Compound; Symmetry; Case; Method; Result
Mo3Ti4; Cm, #8; at 5 GPa; DFT-r2SCAN; "longest Mo–neighbour distance in the first coordination sphere 3.312 Å; (V − V0)/V0 -2.928 %"
Mo2TiSi3; Amm2; +0.75% uniaxial strain along [010]; DFT-r2SCAN; "longest Mo–neighbour distance in the first coordination sphere 3.236 Å; average transverse strain -0.165 %"